DFT results

- iron(III) selenate (R-3, #148): r2SCAN+U vibrational Helmholtz free energy at 50 K 75 meV/atom, vibrational Helmholtz free energy at 100 K 73 meV/atom, vibrational Helmholtz free energy at 200 K 63 meV/atom, vibrational Helmholtz free energy at 298 K 46 meV/atom, vibrational Helmholtz free energy at 600 K -40 meV/atom, vibrational Helmholtz free energy at 1000 K -208 meV/atom
- double perovskite Ba2ZnMoO6: r²SCAN vibrational Helmholtz free energy at 50 K 55 meV/atom, vibrational Helmholtz free energy at 100 K 53 meV/atom, vibrational Helmholtz free energy at 200 K 40 meV/atom, vibrational Helmholtz free energy at 298 K 20 meV/atom, vibrational Helmholtz free energy at 600 K -82 meV/atom, vibrational Helmholtz free energy at 1000 K -273 meV/atom
- Dy3CuSiS7 (P63): r²SCAN vibrational Helmholtz free energy at 50 K 41 meV/atom, vibrational Helmholtz free energy at 100 K 38 meV/atom, vibrational Helmholtz free energy at 200 K 22 meV/atom, vibrational Helmholtz free energy at 298 K -4 meV/atom, vibrational Helmholtz free energy at 600 K -124 meV/atom, vibrational Helmholtz free energy at 1000 K -342 meV/atom
- SrMgP2O7 (P21/c): r²SCAN vibrational Helmholtz free energy at 50 K 91 meV/atom, vibrational Helmholtz free energy at 100 K 90 meV/atom, vibrational Helmholtz free energy at 200 K 82 meV/atom, vibrational Helmholtz free energy at 298 K 67 meV/atom, vibrational Helmholtz free energy at 600 K -7 meV/atom, vibrational Helmholtz free energy at 1000 K -158 meV/atom